3C-SiC (F-43m) by Tersoff (force field) => unit-cell volume 82.84 Å³, number of atoms in the cell 8, volume per atom 10.36 Å³
SnPdCuAu (#40) by GGA-PBEsol => unit-cell volume (Z = 4) 256.1 Å³, volume per atom 16.01 Å³
Cd2SSe (#166) by SOGGA => unit-cell volume (hexagonal axes) 248.9 Å³, number of formula units Z 3
molybdenum trifluoride (#167) by HSE => unit-cell volume (hexagonal axes, Z = 6) 376.3 Å³